{"formula": "strontium copper arsenide SrCu₂As₂", "sg": "P4/nmm", "xc": "r2SCAN meta-GGA", "unit cell volume (Z = 2) [Å³]": 186.2}
{"formula": "calcium cobalt boride Ca₃CoB", "sg": "P4/nmm", "xc": "r2SCAN meta-GGA", "unit cell volume (10 atoms) [Å³]": 264.9}
{"formula": "potassium copper selenide KCuSe₃", "sg": "C2/c", "xc": "r²SCAN+rVV10", "unit cell volume (Z = 4) [Å³]": 480.4, "volume per atom [Å³]": 24.02}
{"formula": "Pt5Au", "sg": "P4/mmm", "xc": "EAM (force field)", "unit cell volume [Å³]": 92.63, "number of atoms in the cell": 6, "volume per atom [Å³]": 15.44}
{"formula": "HgSiF6", "sg": "R-3", "xc": "PBE0", "unit cell volume (hexagonal axes) [Å³]": 324.5, "number of formula units Z": 3}
{"formula": "C₁₀H₁₈Br₂Sb₄Te₂Sn", "sg": "P-1", "xc": "rVV10", "unit cell volume (Z = 1) [Å³]": 578.6, "volume per atom [Å³]": 15.64}
{"formula": "NbAu2Co", "sg": "P4/mmm", "xc": "DFT-LDA", "unit cell volume (Z = 1) [Å³]": 60.28}
{"formula": "LiBaSrO₆I", "sg": "R3", "xc": "MACE-MPA-0 (machine-learned potential)", "unit cell volume (hexagonal axes) [Å³]": 409.3, "number of atoms in the cell": 30}
{"formula": "BaTiAs2O8", "sg": "P-3", "xc": "HSE06 hybrid DFT", "unit cell volume [Å³]": 176.4, "number of formula units Z": 1}
{"formula": "Ta4WTe10", "sg": "R3m", "xc": "r²SCAN+rVV10", "unit cell volume (hexagonal axes, Z = 3) [Å³]": 1214}
{"formula": "TaGa2Al", "sg": "I-4m2", "xc": "DFT (PBEsol)", "unit cell volume [Å³]": 123.2, "number of atoms in the cell": 8, "volume per atom [Å³]": 15.40}
{"formula": "hafnium titanium carbide HfTiC₂", "sg": "Pmmn", "xc": "DFT (PBEsol)", "unit cell volume [Å³]": 88.87, "number of formula units Z": 2, "volume per atom [Å³]": 11.11}
{"formula": "chromium titanium tantalum nitride Cr₂TiTaN₄", "sg": "Cm", "xc": "r2SCAN meta-GGA", "unit cell volume [Å³]": 305.8, "number of formula units Z": 4}
{"formula": "BaLaFeMoO6", "sg": "P21/m", "xc": "r²SCAN+U", "unit cell volume [Å³]": 259.8, "number of atoms in the cell": 20}
{"formula": "magnesium zinc oxide MgZn₃O₄", "sg": "Cm", "xc": "SevenNet-0 (machine-learned potential)", "unit cell volume [Å³]": 197.8, "number of formula units Z": 2}
{"formula": "tantalum cobalt telluride TaCoTe₂", "sg": "P2₁/c", "xc": "rVV10", "unit cell volume (Z = 4) [Å³]": 372.2}
{"formula": "niobium fluoride NbF₅", "sg": "C2/m", "xc": "DFT (PBEsol)", "remark": "it relaxed far from the starting structure", "unit cell volume [Å³]": 896.2, "number of atoms in the cell": 48}
{"formula": "Pd2ZrGa", "sg": "Fm-3m", "xc": "revPBE", "unit cell volume [Å³]": 273.9, "number of formula units Z": 4}
{"formula": "barium tin nitride BaSn₂N₂", "sg": "R-3m", "xc": "optB86b-vdW", "unit cell volume (hexagonal axes) [Å³]": 296.8, "number of atoms in the cell": 15}
{"formula": "KPbF3", "sg": "R3c", "xc": "r²SCAN+rVV10", "unit cell volume (hexagonal axes) [Å³]": 556.5, "number of formula units Z": 6, "volume per atom [Å³]": 18.55}
{"formula": "HfTa4C4", "sg": "I4/m", "xc": "SG4", "unit cell volume [Å³]": 221.3, "number of atoms in the cell": 18}
{"formula": "nickel gallium oxide NiGaO₃", "sg": "P6₃/mmc", "xc": "DFT (PBEsol)", "unit cell volume [Å³]": 98.66, "number of formula units Z": 2}
{"formula": "rubidium strontium vanadium oxide RbSrVO₄", "sg": "P2₁2₁2₁", "xc": "PBE+U", "unit cell volume (28 atoms) [Å³]": 469.8}
{"formula": "magnesium copper boride MgCu₃B", "sg": "Pm-3m", "xc": "r2SCAN meta-GGA", "unit cell volume [Å³]": 62.32, "number of formula units Z": 1}